Calculated properties

crystal & space group & case & theory & remark & result \\
\hline
Sr$_2$F$_5$ & #72 & - & r2SCAN & - & incompressibility 75 GPa \\
BaGe$_6$N$_8$ & #44 & - & r2SCAN & - & elastic stiffness constant C$_{11}$ 223 GPa; elastic stiffness constant C$_{12}$ 81.7 GPa; elastic stiffness constant C$_{13}$ 60.9 GPa; elastic stiffness constant C$_{22}$ 250 GPa; elastic stiffness constant C$_{23}$ 65.8 GPa; elastic stiffness constant C$_{33}$ 294 GPa \\
Po$_3$Bi$_2$ & - & sheet, bilayer, one layer rotated by 180°, Po directly above Po & LDA & - & interlayer binding energy of the bilayer 0.202 J/m² \\
ordered Mg$_{0.5}$Cd$_{0.5}$Te$_{0.5}$Se$_{0.5}$ & #160 & - & r2SCAN+rVV10 & - & √⟨u_c²⟩ of Se at 298 K 0.129 Å; rms vibrational amplitude of selenium in a direction perpendicular to c at 298 K 0.122 Å \\
Zr$_5$Cd & #123 & - & r2SCAN & - & mean atomic volume 22.8 A^3/atom \\
La2Mg3Ni2In & Cm & - & r2SCAN & - & elastic stiffness constant C$_{46}$ 3.0 GPa \\
amorphous Sn$_{0.66}$Hf$_{0.18}$In$_{0.16}$O$_{1.92}$ & - & - & r2SCAN+rVV10 & a learned potential made the glass & harmonic phonon specific heat at 500 K 0.408 J g⁻¹ K⁻¹; harmonic phonon specific heat at 600 K 0.422 J g⁻¹ K⁻¹ \\
C$_{16}$H$_{14}$CdN$_6$S$_4$ & #2 & - & r2SCAN+rVV10 & - & elastic stiffness constant C$_{45}$ -1.8 GPa; elastic stiffness constant C$_{46}$ 5.3 GPa; elastic stiffness constant C$_{56}$ 2.3 GPa \\
stannite-type Cu$_2$CdGeTe$_4$ (001) grown on tetragonal CuAlS$_2$ (110) & - & - & r2SCAN+rVV10 & - & separation work 0.30 J/m²; shortest interfacial contact distance 2.31 Å; interfacial dipole -0.48 eV \\
MgGa2HfO6 & R3 & - & r2SCAN shifted to the HSE06 gap & - & optical absorption edge at 1 μm⁻¹ (direct transitions only) 5.50 eV; calculated offset of the absorption onset above the band gap 0.06 eV; optical absorption edge at 10 μm⁻¹ (direct transitions only) 6.08 eV; direct contribution to the absorption coefficient at 589 nm 0.00 per μm; maximum theoretical PV efficiency for a 0.5-micrometer-thick absorber (direct absorption only) 0.0 % \\
BaHfOS$_2$ & #123 & - & r2SCAN & - & energy spacing of the two uppermost valence bands 0.00 eV \\
VIrAl$_2$ & #225 & (110)-oriented surface, 6.4 Å thick & HLE17 & - & calculated band gap E$_g$ 0.00 eV \\